BiPO₄ (Cmcm), at 6 GPa; hybrid DFT (HSE06); theoretical band-gap energy: 5.16 eV [observed: BiPO4 (phase not stated) at ambient pressure: band gap = 4.2 eV (approximate value)]
CuAu₂FrSe₂ (C2/m); DFT (r2SCAN); lowest zone-center optical phonon frequency (negative if imaginary): 34.92 cm⁻¹; average high-frequency dielectric constant: 5.318; isotropically averaged refractive index n(λ → ∞): 2.306
Ga₂CuLaSi (Imm2); DFT (r2SCAN); average interband dielectric loss factor ε″ over the 800–2500 nm band: 40
Mo₂Ti₃WC₆ (C2/m); optB88-vdW (remark: doubtful: it includes the strain energy of another functional's geometry); formation energy from the elements: -0.58 eV per atom
MoY₂O₆ (I4₁/acd); DFT (r2SCAN); splitting of the top two valence bands: 0.00 eV
GaMgTbLa (F4̄3m); DFT (r2SCAN); mean atomic volume: 26.5 Å3/atom
Al₂Ba₃P₄ (C2/c), holes in the valence band; r2SCAN + SOC; maximum power factor divided by relaxation time at room temperature: 7.7 ×10¹⁰ W/(m K² s); maximum power factor divided by relaxation time at 600 K: 19 ×10¹⁰ W/(m K² s); maximum power factor divided by relaxation time at 900 K: 27 ×10¹⁰ W/(m K² s)
Pd₃P₂S₈ (P3̄m1); r2SCAN+rVV10; ΔE_hull: 0.0 meV/atom; cohesive energy: 3.84 eV per atom; D_calc: 3.57 g/cm^3
Mg4Cu4As3P (I4mm); vdW-DF3-opt2; mean atomic volume: 16.2 Å3/atom
Ag₂BaGeF₈ (P2/m); DFT (r2SCAN); conduction-band density-of-states effective mass: 0.55 m₀; conduction band effective density of states Nc at room temperature: 1e+19 cm⁻³; energy separation between the two lowest conduction bands: 2.51 eV; hole effective mass mh*: 8.4 m₀; density-of-states mass md* for holes: 10 m₀; valence-band effective DOS at room temperature: 8.4e+20 cm⁻³
Sr2InBiAs (P21/m); r2SCAN+rVV10; average net Bader charge per Sr atom: 1.38 e; average net Bader charge per In atom: -0.04 e; average net Bader charge per Bi atom: -0.97 e; average net Bader charge per As atom: -1.75 e
ScCd₂NaF₈ (Cmmm); DFT (r2SCAN); hole effective mass along the c axis: 1.6 m₀; a-axis hole mass mh,a: 19 m₀